a dielectric-dependent hybrid with spin–orbit coupling predicts that a KTaO3/LaAl0.5Lu0.5O3 heterostructure on a (001) SrTiO3 substrate (remark: this method failed a lab check: barrier for electrons) has a barrier height for electrons going from KTaO3 to LaAl0.5Lu0.5O3 of 3.218 eV. HSE06 with spin–orbit coupling gives a GaAs/GaAs0.75P0.25 heterostructure on a (001) GaAs substrate a barrier height for electrons going from GaAs to GaAs0.75P0.25 of 0.135 eV, a barrier height for holes going from GaAs to GaAs0.75P0.25 of 0.067 eV, a calculated band gap Eg of GaAs of 1.304 eV and a calculated band gap Eg of GaAs0.75P0.25 of 1.506 eV.